Calculated properties

crystal	symmetry	theory	wavelength (dip in reflectance) [nm]	reflectance (dip in reflectance) [%]
BaCu6P2	P4/mmm	r²SCAN	430	35
Zr4CSe5	C2/m	r²SCAN	740	33
Sr2TaNb4O9	P4/mmm	r²SCAN	470	23
CaYRh2Zn	Imm2	r²SCAN	440	44
Eu2CdAs2	Cmc2_1	r²SCAN+rVV10	740	28
ScMgPt2Al2	P-3m1	r²SCAN	400	42
Zr5GaSb2	I4/mcm	r²SCAN	410	38
Y5Pd2Sb	I4/mcm	r²SCAN	440	30
Mg2Ru2Ge	P4/mbm	r²SCAN	460	39
Ca3Rh2In3	P-62m	r²SCAN	570	52
Hf5Rh6In	Immm	r²SCAN	490	37
Sr2Cu3AuSb4	P-4m2	r²SCAN	680	35
Ca2Pd2Ge3	Cmcm	r²SCAN	500	41
MgRuRh6	P4/mmm	r²SCAN	420	73
V7Au	I4/mmm	r²SCAN	500	51
Sr3In11	Immm	r²SCAN	690	64